Computed values

We ran HSE06 on Ni<sub>Sn</sub> in chalcopyrite zinc tin nitride and found that its (0/1-) thermodynamic transition level above the valence band edge is 0.45 eV and its (0/1-) thermodynamic transition level below the conduction band edge is 0.73 eV.
We ran PBE0 on the C<sub>O</sub>–Sr<sub>Zr</sub> complex in monoclinic zirconia (P2<sub>1</sub>/c, #14) (remark: C_O–Sr_Zr(+4) is lower with its parts further apart; the host may rearrange around C_O–Sr_Zr(+4); C_O–Sr_Zr(+4) may not be converged) and found that its (4+/2+) thermodynamic transition level above the valence band edge is 3.08 eV.